{"formula": "monoclinic Cs₂KRbSe₆", "sg": "Cm, monoclinic", "xc": "PET-OMAD-S (machine-learned potential)", "lowest ω_opt(Γ) (< 0 if imaginary) [cm-1]": 28.97}
{"formula": "trigonal Cd₃MgSe₆Zn₂", "sg": "P3m1, trigonal", "case": "+2.4% biaxial strain in the (11-20) plane", "xc": "DFT (r2SCAN)", "lowest ω_opt(Γ) (< 0 if imaginary) [cm-1]": 23.52}
{"formula": "monoclinic Bi₂NaRbS₄", "sg": "C2, monoclinic", "xc": "DFT (r2SCAN)", "lowest ω_opt(Γ) (< 0 if imaginary) [cm-1]": 39.79}
{"formula": "rhombohedral AlGaP₂", "sg": "R3m, rhombohedral", "case": "+1.5% biaxial strain in the (0001) plane", "xc": "DFT (r2SCAN)", "lowest ω_opt(Γ) (< 0 if imaginary) [cm-1]": 97.92}
{"formula": "tetragonal AlIr₃V₂", "sg": "P4/mmm, tetragonal", "xc": "SevenNet-l3i5 (machine-learned potential)", "lowest ω_opt(Γ) (< 0 if imaginary) [cm-1]": 53.53}
{"formula": "monoclinic Ag₂CsKO₄", "sg": "C2, monoclinic", "xc": "r2SCAN+D3(BJ)", "lowest ω_opt(Γ) (< 0 if imaginary) [cm-1]": 56.46, "mean high-frequency relative permittivity": 3.742, "orientationally averaged refractive index in the long-wavelength limit": 1.935}
{"formula": "rhombohedral AlGaIn₃N₅", "sg": "R3m, rhombohedral", "xc": "DFT (r2SCAN)", "lowest ω_opt(Γ) (< 0 if imaginary) [cm-1]": 58.56}
{"formula": "TaPtAl", "sg": "Imma", "xc": "hybrid DFT (HSE06)", "lowest ω_opt(Γ) (< 0 if imaginary) [cm-1]": 60.65}
{"formula": "tetragonal Hg₃Te₅Zn₂", "sg": "I-4m2, tetragonal", "case": "+2.4% uniaxial strain along [001], other dimensions held", "xc": "DFT (r2SCAN)", "lowest ω_opt(Γ) (< 0 if imaginary) [cm-1]": 17.64}
{"formula": "Sr2PdTeO6", "sg": "C2/m", "xc": "DFT (r2SCAN)", "lowest ω_opt(Γ) (< 0 if imaginary) [cm-1]": 117.2, "lattice thermal conductivity (κxx + κyy + κzz)/3 at 300 K [W/m-K]": 8.105, "directionally averaged lattice thermal conductivity at 300 K without isotope scattering [W/m-K]": 8.154}
{"formula": "orthorhombic CdMgSSe", "sg": "Pmm2, orthorhombic", "xc": "rVV10", "lowest ω_opt(Γ) (< 0 if imaginary) [cm-1]": 36.04}
{"formula": "monoclinic C₃SSe₂Y₆", "sg": "C2/m, monoclinic", "case": "at 3 GPa", "xc": "DFT-PBEsol", "lowest ω_opt(Γ) (< 0 if imaginary) [cm-1]": 128.8}
{"formula": "trigonal Al₂AsGa₂Sb₃", "sg": "P3m1, trigonal", "xc": "DFT (r2SCAN)", "lowest ω_opt(Γ) (< 0 if imaginary) [cm-1]": 41.83, "300 K lattice thermal conductivity (LTC) transverse to the c axis [W/m-K]": 24.09}
{"formula": "rhombohedral O₄Sc₂Zn", "sg": "R3m, rhombohedral", "xc": "rigid-ion Morse (force field)", "lowest ω_opt(Γ) (< 0 if imaginary) [cm-1]": 117.6}
{"formula": "trigonal Ga₄SeTe₃", "sg": "P3m1, trigonal", "case": "+0.75% shear strain between [0001] and [11-20]", "xc": "HSE06+D3", "lowest ω_opt(Γ) (< 0 if imaginary) [cm-1]": 15.96}
{"formula": "HfSnS2Se2", "sg": "Imm2", "xc": "DFT (r2SCAN)", "lowest ω_opt(Γ) (< 0 if imaginary) [cm-1]": 36.58, "lattice thermal conductivity (κxx + κyy + κzz)/3 at 300 K [W/m-K]": 1.796, "directionally averaged lattice thermal conductivity at 300 K without isotope scattering [W/m-K]": 1.801}